Computed values

Crystal; Symmetry; System; Functional; Remark; Result
monoclinic PdMg11Sr; No. 12; -; r2SCAN; -; "mean Sr Bader volume 22.4 Å3; mean Mg Bader volume 16.3 Å3; mean Pd Bader volume 70.6 Å3"
monoclinic Mo2ReMnNb8; No. 12; -; PBEsol; -; enthalpy of formation -0.13 eV/atom
NbVSn4; I4/mcm; -; r2SCAN; -; total magnetic moment per atom 0.01 μB/atom
monoclinic MoV2SeTe5; No. 8; -; r²SCAN+rVV10; -; calculated band gap 0.00 eV
monoclinic CdCsAsSe3; No. 14; -; r²SCAN+rVV10 shifted to the HSE06 gap; -; "threshold energy for direct absorption of 1 per micrometer 2.87 eV; calculated absorption edge offset above Eg 0.04 eV; threshold energy for direct absorption of 10 per micrometer 3.04 eV; absorption coefficient at 589 nm from direct transitions 0.00 per μm; ideal solar cell efficiency η (thickness L = 0.5 μm, direct absorption) 6.2 %"
monoclinic TeSe2; No. 5; uniaxial strain ε = +1.6% along [010]; optB86b-vdW; doubtful: it relaxed to a cell whose proportions differ from the given one's by over 8%; lowest Γ-point phonon frequency excluding acoustic modes (imaginary reported as negative) 99.15 cm^-1
Pt (110) on a cubic GaN (110) substrate; -; -; r²SCAN+rVV10; this method failed a lab check: work of separation; ideal work of separation (W_sep) 2.42 J m-2
tetragonal SnPbPt2Li4; No. 115; -; r2SCAN; -; V/N 16.2 A^3/atom
Y3Ru; Pnma; -; r2SCAN; -; "ratio of absorption cross-section to particle volume for a small sphere suspended in water at wavelengths of 400 to 700 nm 14 μm²/μm³; ratio of absorption cross-section to particle volume for a small sphere suspended in water at wavelengths of 700 to 1350 nm 5.7 μm²/μm³"
tetragonal In2CuAsS2; No. 119; -; r2SCAN; -; "average on-site IFC (Cu) 43 N/m; average on-site IFC (In) 140 N/m; average on-site IFC (As) 166 N/m; average on-site IFC (S) 124 N/m"
monoclinic In3Zr2Y4N3; No. 15; -; r2SCAN; -; "In 5p PDOS per atom integrated over occupied states 2.2; DOS-weighted average of E − EF over occupied In 5p states -1.99 eV; N 2p PDOS per atom integrated over occupied states 4.1; DOS-weighted average of E − EF over occupied N 2p states -4.16 eV"
orthorhombic Tl2Si2O5; No. 60; -; HSE06; -; calculated band gap 3.20 eV